Compound & Symmetry & Theory & Result \\
\hline
VLi3O4 & Pmn2_1 & r2SCAN+U & unit cell volume (16 atoms) 167.5 Å³ \\
SnI4 & P-43m & DFT-LDA & unit cell volume (5 atoms) 200.8 Å³ \\